Calculated properties

r²SCAN+rVV10 gives RuOF2 (Cmc2_1, no. 36) a net magnetization of 0.0 μB per atom.
HSE06 gives NaSbSe2 (R-3m, no. 166) a computed VBM–CBM gap of 1.1 eV. In the lab, NaSbSe2 (Fm-3m) shows a band gap of 1.3 eV (298 K, approximate).
LDA predicts that a 2D sheet of MoReS4 (Cm, no. 8) (3L) has a cleavage energy of 0.3 J m⁻².
PET-MAD-S 1.6 (machine-learned potential) predicts that TaNbC2 (P4/mmm, no. 123) has a K0 of 235 GPa.
PBE+D3(BJ) predicts that a 2D sheet of PbSnO2 (P4/nmm, no. 129) (2L) has a cleavage energy of 0.4 J m⁻².
PBE+U gives Co3V2O8 (R-3m, no. 166) a maximum local magnetic moment of 2.56 μB, a saturation magnetisation μ_0M_s of 0.71 T and an E(lowest non-FM order) − E(FM) of 1 meV per magnetic atom.
DD-r²SCANH with spin-orbit coupling gives LiBeAs (P4/nmm, no. 129) a computed VBM–CBM gap of 1.8 eV.
r2SCAN predicts that MgZnO2 (R3m, no. 160) has a lattice parameter a of 3.229 Å, a unit-cell parameter c of 15.71 Å, a density of 4.272 g/cm3, an average nearest-neighbour interatomic distance of 1.967 Å and a separation of the closest pair of atoms of 1.962 Å.
Boltzmann equation in PET-MAD, on a structure that the potential relaxed and DFT didn't gives NaIO3 (Pnma, no. 62) (temperature: 300) a proportion of lattice thermal conductivity due to interband phonon tunnelling at room temperature (Boltzmann transport, machine-learned interatomic potential) of 16 %, a relative weight of the four-phonon channel in the scattering of phonons that carry heat, from MLIP-based Boltzmann transport at room temperature of 12 % and a thermal-conductivity-weighted median phonon mean free path at room temperature from the BTE with a machine-learning interatomic potential of 8.0 nm.
r²SCANh predicts that Al2Se3 (Cc, no. 9) has a net magnetization of 0.0 μB per atom.
r²SCAN+rVV10 gives KGe2SbTe4 (C2/m) a net magnetization of 0.0 μB per atom.
PET-OMat-S+D3(BJ) (machine-learned potential) gives a 2D sheet of CdI2-type HfSe2 (3L) a cleavage energy of 0.4 J m⁻².